Ga2Al4O9 in C2/m, No. 12 / r²SCAN with independent particles and HSE06's gap, at long wavelengths / long-wave birefringence by independent particles: 0.015 / long-wave refractive index by independent particles: 1.74
ordered Mg0.4Cd0.6Se in I-4m2, No. 119 / r²SCAN with independent particles and G0W0's gap, at long wavelengths / long-wave birefringence by independent particles: 0.002 / long-wave refractive index by independent particles: 2.24